Computed values

indium aluminum nitride In4AlN5 (Cm)
functional: PET-OMat-S+D3(BJ) (machine-learned potential)
unit cell volume: 290.4 Å³
number of formula units Z: 2
volume per atom: 14.52 Å³